crystal	symmetry	method	result
H4NF	P63mc	DFT (PBEsol)	unit cell volume 118.8 Å³; number of atoms in the cell 12; volume per atom 9.900 Å³
FeSi5(P2O7)6	P-1	r2SCAN meta-GGA	unit cell volume (60 atoms) 695.4 Å³
Zr6Ge2Al	P-62m	r2SCAN-L	unit cell volume 185.8 Å³; number of formula units Z 1; volume per atom 20.64 Å³
cadmium mercury magnesium telluride (Cd2HgMgTe4)	Pmm2	r2SCAN meta-GGA	unit cell volume 279.5 Å³; number of formula units Z 1
YNi4B	P6/mmm	r2SCAN meta-GGA	unit cell volume (Z = 2) 145.8 Å³; volume per atom 12.15 Å³
SnSiNSb	P3m1	rev-vdW-DF2	unit cell volume (Z = 1) 101.1 Å³
ordered Mg0.2Zn0.8Se	I-4m2	DFT-LDA	unit cell volume 448.1 Å³; number of atoms in the cell 20
Th2Sb3Se	P4mm	DFT (PBEsol)	unit cell volume (Z = 1) 164.1 Å³
AlPO3Se	P1	vdW-DF3-opt2	unit cell volume (Z = 1) 105.5 Å³
intermetallic LaLuAg2Pb2	P3m1	r2SCAN meta-GGA	unit cell volume (Z = 1) 154.6 Å³
magnesium zinc oxide (Mg3ZnO4)	P-6m2	SevenNet-0 (machine-learned potential)	unit cell volume 91.64 Å³; number of formula units Z 1; volume per atom 11.46 Å³
niobium molybdenum silicide (NbMo4Si3)	C2/m	DFT (PBE)	unit cell volume 471.4 Å³; number of atoms in the cell 32
intermetallic Ru7Co	Fm-3m	PET-OMat-S (machine-learned potential)	unit cell volume 429.9 Å³; number of formula units Z 4
zirconium iron antimonide (ZrFeSb)	P63mc	DFT (PBEsol)	unit cell volume 106.8 Å³; number of formula units Z 2; volume per atom 17.79 Å³
barium copper indium hydride (BaCuInH6)	F-43m	DFT (PBE)	unit cell volume (36 atoms) 475.5 Å³; volume per atom 13.21 Å³
indium gallium aluminum sulfide (InGaAl2S6)	R3	DFT (PBEsol)	unit cell volume (hexagonal axes) 551.6 Å³; number of formula units Z 3
CuZnHgBSe4	I-4	HSE06 hybrid DFT	unit cell volume (Z = 2) 337.4 Å³; volume per atom 21.09 Å³
fluorite-type silicon dioxide	-	SevenNet-l3i5+D3(BJ) (machine-learned potential)	unit cell volume (12 atoms) 94.62 Å³
Zn3Pb2S4Se	I-4m2	r2SCAN meta-GGA	unit cell volume 503.8 Å³; number of formula units Z 2; volume per atom 25.19 Å³
Au4Mn2Li3	C2/m	PET-OMat-S (machine-learned potential)	unit cell volume 289.8 Å³; number of atoms in the cell 18
RbAgBiBr6	C2	r2SCAN+rVV10	unit cell volume 655.4 Å³; number of formula units Z 2; volume per atom 36.41 Å³
K2ZrAs2O6	R-3m	HSE06 hybrid DFT	unit cell volume (hexagonal axes) 523.7 Å³; number of formula units Z 3
platinum	-	MEAM (force field)	unit cell volume (4 atoms) 60.11 Å³; volume per atom 15.03 Å³
intermetallic Zr2VCo3	R-3m	DFT (PBEsol)	unit cell volume (hexagonal axes, Z = 3) 248.2 Å³
rubidium potassium platinum carbide (RbKPtC2)	Pnma	r2SCAN+rVV10	unit cell volume 491.0 Å³; number of atoms in the cell 20
demicheleite-(I) (bismuth sulfide iodide)	Pnma	r2SCAN meta-GGA	unit cell volume (12 atoms) 393.1 Å³; volume per atom 32.76 Å³
WNbGeSi3	P4/mmm	DFT (PBEsol)	unit cell volume 170.9 Å³; number of atoms in the cell 12
ordered Hf0.5Zr0.5VSi2	Pmm2	DFT (PBEsol)	unit cell volume 122.6 Å³; number of atoms in the cell 8; volume per atom 15.33 Å³
intermetallic Cu3Co	P4/mmm	DFT (PBE)	unit cell volume 47.04 Å³; number of atoms in the cell 4; volume per atom 11.76 Å³
FeCu3	P4/mmm	SevenNet-l3i5 (machine-learned potential)	unit cell volume (4 atoms) 47.82 Å³
Sb2TeBr	R-3m	r2SCAN+rVV10	unit cell volume (hexagonal axes) 797.3 Å³; number of formula units Z 6
tungsten molybdenum antimonide (WMoSb2)	P-6m2	DFT (PBE)	unit cell volume 80.10 Å³; number of formula units Z 1